Within DFT (r2SCAN), Ta4AlC2As in P-6m2 is found to have a mean imaginary part of the interband dielectric function from 800 to 2500 nm of 31.
Within r2SCAN+U shifted to the HSE06 gap, rhombohedral Sr3YCoO6 in R-3c, rhombohedral is found to have a refractive index in the long-wavelength limit of 1.98, an electronic contribution to the dielectric constant of 3.92, a refractive index at 589 nm of 2.03, an optical birefringence (λ → ∞) of 0.086, a double refraction for 589 nm light of 0.096 and an Abbe no. of 29.